Calculated properties

| Formula | Symmetry | Theory | Tc assuming an effective Coulomb repulsion μ* of 0.10 [K] | Tc assuming an effective Coulomb repulsion μ* of 0.16 [K] |
|---|---|---|---|---|
| In1 Ni2 Y2 | Cmmm | DFT (r2SCAN) | 0.00 | 0.00 |
| Al2 Rh3 Ta1 | P4/mmm | DFT (r2SCAN) | 0.12 | 0.00 |
| C2 Ta1 Ti1 | P4/mmm | PBEsol + spin-orbit coupling | 3.6 | 0.95 |
| Ge2 Rh1 Y1 | Immm | DFT (r2SCAN) | 0.14 | 0.00 |